First-principles data

Calculations on CsLiSnF6 (space group P312) with DFT-PBEsol yield a unit-cell volume (Z = 1) of 164.7 Å³.
Calculations on Ir<sub>2</sub>N (space group P-3m1, No. 164) with r2SCAN+rVV10 yield a unit-cell volume of 73.02 Å³, a number of atoms in the cell of 6 and a volume per atom of 12.17 Å³.
With DFT-r2SCAN, we obtain for Nb<sub>7</sub>Ru<sub>6</sub>B<sub>8</sub> (space group P6/m, No. 175) a unit-cell volume (21 atoms) of 245.5 Å³.
Calculations on HfNiAg (space group I4mm, No. 107) with DFT-r2SCAN yield a unit-cell volume (6 atoms) of 96.96 Å³.
With r2SCAN+rVV10, we obtain for C<sub>7</sub>H<sub>3</sub>N<sub>4</sub>I (space group P2<sub>1</sub>, No. 4) a unit-cell volume of 386.4 Å³, a number of formula units Z of 2 and a volume per atom of 12.88 Å³.
With DFT-r2SCAN, we obtain for TiPt<sub>3</sub>Ag<sub>2</sub> (space group Cmmm, No. 65) a unit-cell volume (Z = 2) of 188.9 Å³ and a volume per atom of 15.74 Å³.
Calculations on HfTiO4 (space group R-3m) with RPBE+U yield a unit-cell volume (hexagonal axes) of 190.3 Å³ and a number of atoms in the cell of 18.
Calculations on KPbBiTeO<sub>6</sub> (space group R3, No. 146) with DFT-r2SCAN yield a unit-cell volume (hexagonal axes, 30 atoms) of 486.0 Å³.
With DFT-PBEsol, we obtain for In<sub>4</sub>N<sub>3</sub>P (space group Pm, No. 6) a unit-cell volume (8 atoms) of 141.3 Å³.
Calculations on TaCu (space group Cmcm, No. 63) with DFT-HSE06 yield a unit-cell volume of 120.2 Å³ and a number of atoms in the cell of 8.
Calculations on Ga<sub>7</sub>N<sub>2</sub>P<sub>2</sub>Sb<sub>3</sub> (space group R3m, No. 160) with DFT-PBEsol yield a unit-cell volume (hexagonal axes) of 876.2 Å³ and a number of atoms in the cell of 42.
Calculations on InSH (space group Pm, No. 6) with HSE06+D3 yield a unit-cell volume of 135.6 Å³ and a number of atoms in the cell of 6.
Calculations on NaAg<sub>3</sub>Br<sub>3</sub>I (space group P4/mmm, No. 123) with PBE0 yield a unit-cell volume of 211.8 Å³ and a number of atoms in the cell of 8.
With r2SCAN-L, we obtain for gamma-CuBr (space group F-43m) a unit-cell volume (Z = 4) of 182.7 Å³ and a volume per atom of 22.84 Å³.
Calculations on ZrTiTc (space group P3m1, No. 156) with DFT-PBEsol yield a unit-cell volume of 50.76 Å³ and a number of atoms in the cell of 3.
With GFN1-xTB (tight binding), we obtain for BAl<sub>3</sub>P<sub>2</sub>As<sub>2</sub> (space group Pmm2, No. 25) a unit-cell volume (8 atoms) of 152.8 Å³.
Calculations on Zr<sub>2</sub>HfGeO<sub>8</sub> (space group I-4, No. 82) with DFT (LDA) yield a unit-cell volume of 251.5 Å³ and a number of formula units Z of 2.
Calculations on RbCo<sub>4</sub>O<sub>8</sub> (space group P-1, No. 2) with DFT-r2SCAN yield a unit-cell volume (Z = 3) of 437.2 Å³.
With r2SCAN+U, we obtain for CoFeVO<sub>5</sub> (space group C2/m, No. 12) a unit-cell volume (32 atoms) of 419.8 Å³.
With r2SCAN+rVV10, we obtain for Cs2MgHfS4 (space group Fddd) a unit-cell volume of 2110 Å³ and a number of atoms in the cell of 64.
With EAM (force field), we obtain for tetragonal CuZr<sub>2</sub> a unit-cell volume (Z = 2) of 118.7 Å³.
With MACE-MPA-0 (machine-learned potential), we obtain for SrPd<sub>3</sub>Ag<sub>2</sub> (space group P6/mmm, No. 191) a unit-cell volume of 121.6 Å³ and a number of atoms in the cell of 6.
Calculations on Ge<sub>7</sub>C (space group Pm, No. 6) with DFT-PBEsol yield a unit-cell volume (8 atoms) of 157.6 Å³ and a volume per atom of 19.70 Å³.
With PET-MAD-S 1.6 (machine-learned potential), we obtain for magnesite (MgCO<sub>3</sub>) a unit-cell volume (hexagonal axes) of 278.4 Å³ and a number of formula units Z of 6.
With r2SCAN+rVV10, we obtain for Zn<sub>2</sub>S<sub>3</sub> (space group P-6m2, No. 187) a unit-cell volume of 88.10 Å³ and a number of atoms in the cell of 5.
With r2SCAN+rVV10, we obtain for Rb<sub>3</sub>ScU<sub>2</sub>Se<sub>6</sub> (space group C2/m, No. 12) a unit-cell volume (24 atoms) of 730.8 Å³.
Calculations on WS<sub>3</sub> (space group P4/nmm, No. 129) with DFT-r2SCAN yield a unit-cell volume of 241.5 Å³, a number of atoms in the cell of 8 and a volume per atom of 30.19 Å³.
Calculations on BaFeF<sub>4</sub> (space group Cmc2<sub>1</sub>, No. 36) with r2SCANh yield a unit-cell volume (Z = 4) of 361.9 Å³.
Calculations on Rb<sub>2</sub>KNb<sub>3</sub>O<sub>9</sub> (space group P3m1, No. 156) with MACE-MPA-0 (machine-learned potential) yield a unit-cell volume (Z = 1) of 212.8 Å³.
With DFT-r2SCAN, we obtain for ZrTiGeSi<sub>3</sub> (space group C2, No. 5) a unit-cell volume (12 atoms) of 189.4 Å³.
With DFT-PBEsol, we obtain for CuZnGaSe<sub>3</sub> (space group Cm, No. 8) a unit-cell volume of 261.5 Å³, a number of atoms in the cell of 12 and a volume per atom of 21.79 Å³.
Calculations on MgZn<sub>3</sub>S<sub>2</sub>Te<sub>2</sub> (space group C2, No. 5) with PET-OMat-S (machine-learned potential) yield a unit-cell volume of 406.1 Å³ and a number of atoms in the cell of 16.